First-principles data

## Mn-Fe-Ni compound Mn2Fe3Ni7 [Fmmm]
r2SCAN results
remark: doubtful: it relaxed to a cell whose proportions differ from the given one's by over 8%
conventional cell volume (Z = 4): 552.0 Å³
volume per atom: 11.50 Å³

## MgTiN2 [Pnma]
MACE-MPA-0+D3(BJ) (machine-learned potential) results
conventional cell volume (16 atoms): 178.9 Å³

## magnesium rhodium fluoride (MgRhF6) [P-3]
SevenNet-0 (machine-learned potential) results
conventional cell volume (Z = 3): 332.0 Å³

## Cu2Hg2In2TeS5 [P1]
PET-OMAD-S (machine-learned potential) results
conventional cell volume: 283.2 Å³
number of formula units Z: 1

## yttrium actinium iron oxide (YAcFe2O6) [Cm]
r²SCAN+U results
conventional cell volume (20 atoms): 242.0 Å³

## manganese titanium silicide (Mn2TiSi) [P4/mmm]
r2SCAN results
conventional cell volume: 50.40 Å³
number of atoms in the cell: 4
volume per atom: 12.60 Å³

## hafnium iridium gold silicide (Hf4IrAuSi4) [P4/m]
PBEsol results
conventional cell volume: 162.4 Å³
number of atoms in the cell: 10

## lutetium iron chromium oxide (LuFe2CrO6) [R3]
r2SCAN results
conventional cell volume (hexagonal axes): 322.8 Å³
number of formula units Z: 3

## Mo-Ni compound MoNi3 [Pm-3n]
r²SCAN-L results
conventional cell volume (8 atoms): 95.83 Å³

## nickel zinc antimonide (Ni4ZnSb) [C2/m]
MACE-MPA-0 (machine-learned potential) results
conventional cell volume: 152.7 Å³
number of atoms in the cell: 12
volume per atom: 12.73 Å³

## ThCr2Si2-type SmCo2P2
r2SCAN results
conventional cell volume (Z = 2): 142.5 Å³
volume per atom: 14.25 Å³

## Ta2VSi2Ge [Cmmm]
r2SCAN results
conventional cell volume (12 atoms): 181.1 Å³

## barium copper molybdenum selenide (Ba2CuMoSe6) [I4/m]
PBEsol results
conventional cell volume: 507.7 Å³
number of formula units Z: 2

## barium uranium manganese sulfide (Ba2UMnS6) [Fm-3m]
PBEsol results
conventional cell volume: 949.2 Å³
number of formula units Z: 4
volume per atom: 23.73 Å³

## niobium titanium vanadium oxide (Nb2TiVO8) [Cmmm]
CHGNet 0.3.0 (machine-learned potential) results
conventional cell volume (Z = 2): 277.4 Å³
volume per atom: 11.56 Å³

## Hf-Ti-Pt-Zn compound Hf2TiPt3Zn3 [Pnma]
r2SCAN results
conventional cell volume (Z = 4): 601.6 Å³